Simulation summary

Within DFT (r2SCAN), FrF2 (I4/mmm) is found to have a ΔE to next VB (same spin) of 0.00 eV.

C12H24Cl2CuN4O18Sr2 (P-1, No. 2) was studied in r²SCAN+rVV10, where its ΔE to next VB (same spin) equals 0.97 eV and its energy separation between the spin-up and spin-down valence-band maxima equals 0.28 eV.

RuBrCl3 (C2/m) was studied in r²SCAN+rVV10, where its ΔE to next VB (same spin) equals 0.00 eV.

MgRhAsO6 (P-31c, No. 163) was studied in DFT (r2SCAN), where its ΔE to next VB (same spin) equals 0.35 eV.

Within r²SCAN+U, Sr2YAlCr2O7 (Ima2, No. 46) is found to have a ΔE to next VB (same spin) of 0.11 eV.

Within DFT (r2SCAN), K2IrH6 (Fm-3m, No. 225) is found to have a ΔE to next VB (same spin) of 0.00 eV and an energy separation between the spin-up and spin-down valence-band maxima of 0.09 eV.

Bi2Fe2Al2O9 (Pbam, No. 55) was studied in r²SCAN+U, where its ΔE to next VB (same spin) equals 0.00 eV.

Within r²SCAN+rVV10, Rb2BiPuTe4 (P2/m, No. 10) is found to have a ΔE to next VB (same spin) of 0.22 eV.

K3FeO3 (C2/m) was studied in r²SCAN+U, where its ΔE to next VB (same spin) equals 0.23 eV.

CsHoCoSe3 (Cmcm, No. 63) was studied in r²SCAN+rVV10, where its ΔE to next VB (same spin) equals 0.12 eV.

MnSb2S4 (C2/m, No. 12) was studied in r²SCAN+rVV10, where its ΔE to next VB (same spin) equals 0.15 eV.

Li2Fe(CO3)2 (P21/c, No. 14) was studied in r²SCAN+U, where its ΔE to next VB (same spin) equals 0.63 eV.